Compound & Symmetry & Case & Method & Remark & Result \\
\hline
K2PdH2 & I4/mmm & - & HSE06 & - & cell volume per atom 21.2 Å³/atom \\
strontium palladium aluminum silicide Sr2Pd3AlSi4 & P-4m2 & - & r2SCAN & - & 450 nm reflectance 35 %; 550 nm reflectance 50 %; 633 nm reflectance 58 %; 650 nm reflectance 60 % \\
Cs12Cd13Te22 & P2 & - & r2SCAN+rVV10 & the magnetic order is undecided & largest site-resolved magnetic moment 0.08 μB; net magnetization 0.00 T; spin polarization ratio at the Fermi energy (absolute value) 47 % \\
Cs2Cd2SPo2(010) & C2/m & film thickness 9.4 Å & r2SCAN+rVV10 & - & computed lowest direct band-gap energy E_dir 1.819 eV \\
MgZnIn2F6 & Fm-3m & - & r2SCAN & - & wavenumber of the most intense infrared band 34 cm^-1; infrared intensity I_IR of the strongest IR-active phonon 1353 km/mol; total IR intensity 3357 km/mol; highest infrared-active longitudinal optical mode frequency 449 cm^-1 \\
Er2CuGe4O12 & P-1 & - & r2SCAN+U & - & n(Ge 4p) per atom summed over filled states 1.0; VBM-referenced center of mass of the occupied Ge 4p partial DOS -4.25 eV; n(O 2p) per atom summed over filled states 5.0; VBM-referenced center of mass of the occupied O 2p partial DOS -2.50 eV \\
HgSO4 & Pmn21 & - & r2SCAN & - & stiffness coefficient c44 23.2 GPa; stiffness coefficient c55 15.2 GPa; stiffness coefficient c66 15.2 GPa \\
Ni3Zn3Al intermetallic & R-3m & - & HSE06 & - & softest optical mode frequency at q = 0 (negative if unstable) 89.77 cm^-1 \\
lanthanum vanadium silicide LaVSi3 & P63/mmc & - & r2SCAN & - & n(La 5d) per atom summed over filled states 2.3; La 5d-band center vs. E_F (occupied states) -3.53 eV; n(La 4f) per atom summed over filled states 0.3; La 4f-band center vs. E_F (occupied states) -1.66 eV; n(V 3d) per atom summed over filled states 4.0; V 3d-band center vs. E_F (occupied states) -1.67 eV \\
Y4PTe2S & P2/m & - & r2SCAN+rVV10 & - & zz component of the P electric-field-gradient tensor in its principal axis system 0.23 ×10²¹ V/m²; phosphorus electric field gradient (EFG) asymmetry parameter 0.81; zz component of the S electric-field-gradient tensor in its principal axis system 0.53 ×10²¹ V/m²; sulfur electric field gradient (EFG) asymmetry parameter 0.31; absolute value of the nuclear quadrupole coupling constant of sulfur 0.889 MHz; highest pure quadrupole resonance frequency of sulfur 0.452 MHz \\
V2Ru5Ge & Pbam & - & r2SCAN & - & interband ε_2 at 3 eV 32; interband ε_2 at 5 eV 10 \\
MgPo(BO3)2 & R-3 & - & r2SCAN & - & E_form -2.25 eV/atom \\
Al3Si2 & Pmma & (001) surface & PBEsol & - & work function Φ 4.31 eV \\
half-Heusler HfNiSn & F-43m & - & r2SCAN & - & C33 265 GPa; C44 81.2 GPa; C66 81.2 GPa \\
MgAu2Zn3 intermetallic & Immm & - & r2SCAN & - & n(Au 5d) per atom summed over filled states 9.8; Au 5d-band center vs. E_F (occupied states) -5.19 eV; n(Zn 3d) per atom summed over filled states 10; Zn 3d-band center vs. E_F (occupied states) -7.63 eV \\
yttrium copper indium oxide YCu2InO4 & P-3m1 & - & HSE06 & - & clamped-ion dielectric permittivity ε(∞) 4.25; real part of the refractive index 2.06; birefringence Δn 0.154; reflectance in the transparent region below the gap 0.120; electronic polarizability α_e 14.4 Å³ per formula unit \\